Calculated properties

At the self-consistent phonons (a learned potential corrected by PBEsol, on DFT's structure as the potential relaxed it when warm) level, AcBr3 (P63/m) shows a dynamical stabilization temperature (SCPH, PBEsol-corrected potential) of 0.0 K, a static frequency of the softest cell-doubling phonon at 300 K (SCPH, PBEsol-corrected potential) of 22 cm⁻¹, a static SCPH frequency of the lowest Γ-point optical mode at 300 K with a PBEsol-corrected potential of 55 cm⁻¹, a static ω_min in the superlattice (300 K, SCPH, PBEsol-corrected MLIP) of 22 cm⁻¹, a S_vib(300 K) from SCPH with a PBEsol-corrected MLIP of 180.8 J/(mol K) and a phonon free energy Fph (300 K, SCPH, PBEsol-corrected machine-learning force field) of -61.8 meV atom⁻¹. According to self-consistent phonons (a learned potential corrected by PBEsol, on DFT's structure as the potential relaxed it when warm), TmCsS₂ (P6₃/mmc, hexagonal) has a dynamical stabilization temperature (SCPH, PBEsol-corrected potential) of 0.0 K, a static frequency of the softest cell-doubling phonon at 300 K (SCPH, PBEsol-corrected potential) of 21 cm⁻¹, a static SCPH frequency of the lowest Γ-point optical mode at 300 K with a PBEsol-corrected potential of 35 cm⁻¹, a static ω_min in the superlattice (300 K, SCPH, PBEsol-corrected MLIP) of 21 cm⁻¹, a S_vib(300 K) from SCPH with a PBEsol-corrected MLIP of 150.4 J/(mol K) and a phonon free energy Fph (300 K, SCPH, PBEsol-corrected machine-learning force field) of -35.2 meV atom⁻¹. At the self-consistent phonons (a learned potential corrected by PBEsol, on DFT's structure as the potential relaxed it when warm) level, TaCuAg₂Te₄ (P-42m, tetragonal) shows a dynamical stabilization temperature (SCPH, PBEsol-corrected potential) of 0.0 K, a static frequency of the softest cell-doubling phonon at 300 K (SCPH, PBEsol-corrected potential) of 15 cm⁻¹, a static SCPH frequency of the lowest Γ-point optical mode at 300 K with a PBEsol-corrected potential of 38 cm⁻¹, a static ω_min in the superlattice (300 K, SCPH, PBEsol-corrected MLIP) of 15 cm⁻¹, a S_vib(300 K) from SCPH with a PBEsol-corrected MLIP of 345.6 J/(mol K) and a phonon free energy Fph (300 K, SCPH, PBEsol-corrected machine-learning force field) of -53.6 meV atom⁻¹.